First-principles data

Pd₄Ag₅ (I4/mmm) by r2SCAN meta-GGA → convex hull distance ΔE_hull 5 meV per atom, cohesive energy of the solid 3.49 eV/atom, density of states at the Fermi level 0.29 per eV per atom, γ_bare 6.21 mJ/(mol K²), crystallographic density Dx 11.04 g/cm3
LaFeCN (P4/nmm) by r2SCAN meta-GGA → convex hull distance ΔE_hull 213 meV per atom, cohesive energy of the solid 5.80 eV/atom, density of states at the Fermi level 0.24 per eV per atom, γ_bare 2.24 mJ/(mol K²), crystallographic density Dx 7.22 g/cm3
Sr₅Al₉ (R-3m) by r2SCAN meta-GGA → convex hull distance ΔE_hull 0.0 meV per atom, cohesive energy of the solid 3.25 eV/atom, density of states at the Fermi level 0.41 per eV per atom, γ_bare 13.7 mJ/(mol K²), crystallographic density Dx 3.20 g/cm3
Pd6Ag5Te (Immm) by r2SCAN meta-GGA → convex hull distance ΔE_hull 0.0 meV per atom, cohesive energy of the solid 3.58 eV/atom, density of states at the Fermi level 0.29 per eV per atom, γ_bare 8.3 mJ/(mol K²), crystallographic density Dx 10.94 g/cm3, ΔHf (incl. SOC) -0.140 eV/atom